Computed values

| Formula | Space group | Theory | Unit cell volume [Å³] | Number of formula units Z |
|---|---|---|---|---|
| CeRu4Sb12 | Im-3 | r²SCAN | 811.6 | 2 |